* ThCr4Al8 (I4/mmm): r²SCAN theoretical density 5.08 g/cm3, decomposition energy (negative if stable) 6 meV per atom, E_coh per atom 4.02 eV atom⁻¹, density of states at the Fermi level 0.35 per eV per atom
* Ga₂ZnSiN₄ (Pmm2): r²SCAN computed band gap E_g 1.48 eV
* Al₂BaP₂ (P2₁/c): r²SCAN Ba-site V_zz -3.91 ×10²¹ V/m², asymmetry parameter of the electric field gradient at Ba 0.73, modulus of the barium nuclear quadrupole coupling e²Qq/h 22.3 MHz, highest nuclear quadrupole resonance frequency of barium 12.1 MHz
* CrW₃Si₂C₆ (P3m1): PBEsol softest optical mode frequency at q = 0 (negative if unstable) 37.70 cm-1